First-principles data

Calculations on RbIrH2Cl8 in P-1 with r2SCAN+rVV10 yield a first-neighbor distance r(H–Cl) of 1.32 Å, a first-neighbor distance r(Ir–Cl) of 2.26 Å and a first-neighbor distance r(Rb–Cl) of 3.45 Å.

With r2SCAN+rVV10, we obtain for Cs2HgSe2 in Pbam a cesium electric field gradient (Vzz) of 7.69 ×10²¹ V/m², a ηQ(Cs) of 0.37, an abs(CQ) for Cs of 0.638 MHz, a Cs NQR frequency ν_NQR (highest line) of 0.135 MHz, a selenium electric field gradient (Vzz) of 36.1 ×10²¹ V/m² and a ηQ(Se) of 0.01.

With r2SCAN with HSE06 band edges, we obtain for an aluminum atom occupying a silicon lattice site (Al_Si) in Ca2SiB2O7 in P-421m (at the allowed chemical potentials that minimize its formation energy) (remark: further charges may be stable) a formation energy in the +1 charge state with the Fermi level at the valence band maximum of 2.21 eV, a formation energy in the 0 charge state with the Fermi level at the valence band maximum of 1.69 eV and a formation energy in the -1 charge state with the Fermi level at the valence band maximum of 3.00 eV.

With r2SCAN+rVV10 shifted to the HSE06 gap, we obtain for RbKAsH in Cm a theoretical absorption onset relative to the band gap of 0.20 eV, a direct optical absorption onset E_onset at 10 μm⁻¹ of 2.80 eV, an absorption coefficient at 589 nm from direct transitions of 2.9 per μm and an ideal solar cell efficiency η (thickness L = 0.5 μm, direct absorption) of 19.9 %.

Calculations on NiB(010) grown on As2S3(010) with r2SCAN+rVV10 (remark: this method failed a lab check: work of separation) yield an interface separation energy of 0.60 J m-2.

Calculations on La2Ni4Ge3Sb in P4mm with r2SCAN yield a N_5p(EF) of Sb in states/(eV·Sb atom) of 0.25.

With r2SCAN, we obtain for Ba2Pt6BAs in R-3m an average atomic basin volume of barium from Bader analysis of 23.4 Å³, an average atomic basin volume of platinum from Bader analysis of 20.9 Å³, an average atomic basin volume of boron from Bader analysis of 7.0 Å³ and an average atomic basin volume of arsenic from Bader analysis of 16.7 Å³.

With r2SCAN, we obtain for LiSc2TaO6 in R3 an energy separation between the two highest valence bands of 0.00 eV.

With r2SCAN+rVV10 with HSE06 band edges, we obtain for a SrSnO3(001)/rhombohedral BaTiO3(11-20) heterostructure a valence-band edge of SrSnO3 above that of BaTiO3 of -0.112 eV and a conduction-band edge of SrSnO3 above that of BaTiO3 of -0.205 eV.

With r2SCAN, we obtain for the Ca2BN2H(100) surface in Pnma (outermost layer Ca, subsurface H) an unoccupied surface-state depth (Ec − Ess) of 1.35 eV and a mean in-plane tensile surface stress of -0.7 N/m.

Calculations on the CaZrO3(01-12) surface in R-3 (outermost layer O, subsurface O and Ca) with r2SCAN yield an E_surf of 1.18 J m-2.

With r2SCAN+rVV10, we obtain for Ba2CdO2Br2 in C2/m a ΔHf of -2.34 eV/atom.

Calculations on TiY3N4 in Pm with HSE06 yield a ΔHf of -1.61 eV/atom.

Calculations on C4H14Br4N2Sn in P21/c with r2SCAN+rVV10 yield a B0 of 12 GPa.

With r2SCAN, we obtain for HoCuPb in P63mc a copper electric field gradient (Vzz) of -0.23 ×10²¹ V/m², a ηQ(Cu) of 0.00, an abs(CQ) for Cu of 1.21 MHz, a Cu NQR frequency ν_NQR (highest line) of 0.603 MHz, a lead electric field gradient (Vzz) of 15.1 ×10²¹ V/m² and a ηQ(Pb) of 0.00.

Calculations on K3Eu(PO4)2 in P21/m with r2SCAN yield an E_above_hull of 0.0 meV per atom, an atomisation energy per atom of 5.14 eV/atom and a density ρ of 3.84 g cm⁻³.